Calculated properties

At the DFT (r2SCAN) level, Co2Yb in Fd-3m shows a density of states at the Fermi energy including spin-orbit interaction of 1.49 per eV per atom.
At the r2SCAN + spin-orbit coupling level, FeSbV in F-43m shows a m_orb(V) for M ∥ a of -0.023 μB and a m_orb(Fe) for M ∥ a of 0.051 μB.